Calculated properties

tetragonal tritin tetraoxide (Sn<sub>3</sub>O<sub>4</sub>) (P4<sub>2</sub>/mbc, #135)
functional: HSE06
calculated least direct gap: 2.43 eV
calculated band gap with spin-orbit coupling: 2.34 eV
calculated least direct gap with spin-orbit coupling: 2.42 eV
measured: Sn3O4 (phase not stated): optical gap 2.73 eV (microwave-hydrothermal flower-like microspheres)

NaPrGeTeS2 (P3m1)
functional: HSE06
remark: 4f levels left out
calculated least direct gap: 2.35 eV
calculated band gap with spin-orbit coupling: 1.58 eV

monoclinic LiBe<sub>2</sub>AlS<sub>4</sub> (Pc, #7)
functional: HSEsol
calculated least direct gap: 4.81 eV
density: 2.28 g/cm³
energy above competing phases: 36 meV/atom

triclinic Tl<sub>2</sub>SiSeS<sub>2</sub> (P-1, #2)
functional: r2SCAN+rVV10
calculated least direct gap: 2.24 eV
calculated band gap with spin-orbit coupling: 1.90 eV

monoclinic Cs<sub>2</sub>Cu<sub>2</sub>MnCl<sub>6</sub> (C2/m, #12)
functional: HSE06
calculated least direct gap: 3.30 eV

orthorhombic zinc gallium oxide (ZnGa<sub>2</sub>O<sub>4</sub>) (Imma, #74)
functional: HSE06
calculated least direct gap: 3.38 eV
density: 6.21 g/cm³
energy above competing phases: 62 meV/atom
measured: ZnGa2O4 (spinel, Fd-3m): density 6.08 g/cm³ (X-ray density)

monoclinic C<sub>8</sub>H<sub>18</sub>N<sub>3</sub>S<sub>3</sub>V (P2<sub>1</sub>, #4)
functional: r2SCAN+rVV10
calculated least direct gap: 2.09 eV

C13H19AlCl2N2 (C2/c)
functional: HSE06
calculated least direct gap: 4.66 eV
calculated band gap with spin-orbit coupling: 4.66 eV

rhombohedral AlSbO<sub>3</sub> (R-3, #148)
functional: HSE06
calculated least direct gap: 4.74 eV

CsKSb (R-3m)
functional: r2SCAN+rVV10
calculated least direct gap: 0.62 eV

triclinic C<sub>11</sub>H<sub>14</sub>N<sub>4</sub>O<sub>2</sub> (P1, #1)
functional: r2SCAN+rVV10
calculated least direct gap: 4.87 eV

orthorhombic yttrium oxide nitrate (YO(NO<sub>3</sub>)) (Aem2, #39)
functional: HSE06
calculated least direct gap: 4.86 eV
calculated band gap with spin-orbit coupling: 4.65 eV

trigonal BiSnTe<sub>3</sub> (P-31m, #162)
functional: HSE06
calculated least direct gap: 0.46 eV
calculated band gap with spin-orbit coupling: 0.17 eV

VSbO2Cl (P21/m)
functional: HSE06
calculated least direct gap: 2.42 eV
calculated band gap with spin-orbit coupling: 2.17 eV

orthorhombic Zn<sub>2</sub>NI (Pnma, #62)
functional: r²SCAN
calculated least direct gap: 2.35 eV
calculated band gap with spin-orbit coupling: 2.18 eV

rhombohedral Cd<sub>4</sub>TeS<sub>3</sub> (R3m, #160)
functional: HSE06
calculated least direct gap: 0.67 eV
calculated band gap with spin-orbit coupling: 0.36 eV

monoclinic CaNi<sub>3</sub>(P<sub>2</sub>O<sub>7</sub>)<sub>2</sub> (P2<sub>1</sub>/c, #14)
functional: HSE06
calculated least direct gap: 5.59 eV

magnesite (magnesium carbonate)
functional: LDA
calculated least direct gap: 5.63 eV

monoclinic Sr<sub>2</sub>Zn<sub>2</sub>As<sub>3</sub> (C2/m, #12)
functional: r²SCAN
calculated least direct gap: 0.40 eV

hexagonal Ta<sub>3</sub>TeI<sub>7</sub> (P6<sub>3</sub>mc, #186)
functional: HSE06
calculated least direct gap: 1.21 eV
calculated band gap with spin-orbit coupling: 1.12 eV
calculated least direct gap with spin-orbit coupling: 1.12 eV

rhombohedral MnIn<sub>2</sub>Se<sub>2</sub>S<sub>2</sub> (R3m, #160)
functional: HSE06
calculated least direct gap: 0.59 eV

monoclinic RbAlBP<sub>2</sub>O<sub>8</sub>(OH) (P2<sub>1</sub>/c, #14)
functional: HSE06
calculated least direct gap: 7.24 eV
calculated band gap with spin-orbit coupling: 7.24 eV

orthorhombic TlMnAlF<sub>6</sub> (Imma, #74)
functional: r2SCAN+U
calculated least direct gap: 3.64 eV
calculated band gap with spin-orbit coupling: 3.24 eV

monoclinic LiCaUN<sub>3</sub> (P2<sub>1</sub>/m, #11)
functional: HSE06
calculated least direct gap: 2.73 eV
calculated band gap with spin-orbit coupling: 2.37 eV
calculated least direct gap with spin-orbit coupling: 2.44 eV

orthorhombic Sr<sub>5</sub>Bi<sub>6</sub>NiO<sub>12</sub>Br<sub>6</sub> (Amm2, #38)
functional: HSE06
calculated least direct gap: 3.34 eV

triclinic C<sub>18</sub>H<sub>30</sub>N<sub>12</sub>NiO<sub>8</sub>S<sub>6</sub> (P-1, #2)
functional: HSE06
calculated least direct gap: 3.46 eV
calculated band gap with spin-orbit coupling: 3.43 eV

Ba3BeZr6Cl18 (R-3c)
functional: HSE06
calculated least direct gap: 1.71 eV
calculated band gap with spin-orbit coupling: 1.69 eV

tetragonal Rb<sub>2</sub>NiO<sub>2</sub> (I4/mmm, #139)
functional: HSE06
calculated least direct gap: 4.28 eV

monoclinic PbSnV<sub>2</sub>O<sub>8</sub> (C2/m, #12)
functional: HSE06
calculated least direct gap: 4.30 eV
calculated band gap with spin-orbit coupling: 4.18 eV
calculated least direct gap with spin-orbit coupling: 4.26 eV

monoclinic MnTiS<sub>4</sub> (P2/m, #10)
functional: HSE06
calculated least direct gap: 0.71 eV

monoclinic Gd<sub>4</sub>Si<sub>3</sub>S<sub>12</sub> (P2<sub>1</sub>/c, #14)
functional: HSE06
calculated least direct gap: 3.32 eV

orthorhombic Rb<sub>2</sub>Te<sub>3</sub> (Immm, #71)
functional: r2SCAN+rVV10
calculated least direct gap: 0.90 eV
calculated band gap with spin-orbit coupling: 0.81 eV